Calculated properties

When BaPdAlSi2 (#119) is calculated with DFT-r2SCAN, the volume of the conventional unit cell is 201.5 Å³, the number of formula units Z is 2 and the volume per atom is 20.15 Å³. We ran AM05 on cristobalite-type BPO4 (#82) and found that its unit cell volume is 130.3 Å³ and its number of formula units Z is 2. We ran DFT-PBEsol on MnVF6 (#148) and found that its unit cell volume (hexagonal axes) is 307.7 Å³ and its number of formula units Z is 3. We ran DFT-PBEsol on BeCu2PbSe4 (#121) and found that its cell volume V (16 atoms) is 348.7 Å³ and its volume per atom is 21.79 Å³. We ran DFT-r2SCAN on PbGeS2 (R-3m) and found that its cell volume (hexagonal axes, Z = 3) is 276.7 Å³ and its volume per atom is 23.06 Å³. When NaLaO2 (#129) is calculated with DFT-r2SCAN, the unit cell volume (Z = 2) is 160.8 Å³ and the volume per atom is 20.10 Å³. When Li8VO6 (#148) is calculated with MACE-MPA-0 (machine-learned potential), the volume of the unit cell (hexagonal axes, Z = 3) is 385.9 Å³. When La12Sc8Al11BO48 (#82) is calculated with DFT-HSE06, the volume of the conventional unit cell (160 atoms) is 2029 Å³ and the volume per atom is 12.68 Å³. We ran r2SCAN+rVV10 on C12H16O3 (#2) and found that its unit cell volume is 520.8 Å³, its number of formula units Z is 2 and its volume per atom is 8.400 Å³. We ran B3LYP on RbFeMo2O8 (#164) and found that its volume of the unit cell (Z = 1) is 224.2 Å³. We ran r2SCAN+rVV10 on Ti2CrH2 (#139) and found that its unit cell volume (Z = 2) is 97.67 Å³. We ran DFT-r2SCAN on Mn4H7 (#215) and found that its volume of the conventional unit cell is 74.03 Å³ and its number of formula units Z is 1. When YV2Ga2 (I4/mmm) is calculated with DFT-r2SCAN, the cell volume V (Z = 2) is 175.0 Å³. When NdPO4 (P21/c) is calculated with LAK, the volume of the conventional unit cell is 299.8 Å³ and the number of atoms in the cell is 24. We ran r2SCAN+SOC on Sc2ZnIn (#123) and found that its unit cell volume (4 atoms) is 81.28 Å³ and its volume per atom is 20.32 Å³. When In3AsSe3 (#31) is calculated with r2SCAN+rVV10, the unit cell volume is 408.0 Å³ and the number of formula units Z is 2.